How well do first-principles methods describe dhcp La (P63/mmc)?

Entropy at 300 K. Calculations give 57.99 J/(K mol La) with PBEsol. Measurements give 57.3 J/(mol K) (standard entropy, 298 K) and 56.9 J/(mol K) (standard entropy, hexagonal, 298 K).

Shear modulus. Calculations give 15.6 GPa with PBE, 14.5 GPa with HSE06, 15 GPa with PBE0, 13.5 GPa with r²SCAN+D3, 13 GPa with r²SCAN+rVV10, 19.2 GPa with revPBE+D3, 14.5 GPa with RPBE, 20.4 GPa with LDA, 18.75 GPa with PBEsol, 15 GPa with HSEsol, 15.9 GPa with rVV10, 12.1 GPa with r2SCAN, 18.5 GPa with vdW-DF-cx and 18.4 GPa with PBE+D3. Measurements give 14.3 GPa (α, 298 K) and 14.9 GPa (dhcp).

Transverse speed of sound. Calculations give 1.494 km/s with r2SCAN and 1.672 km/s with PBEsol. Experiment gives 1.486 km/s (293 K).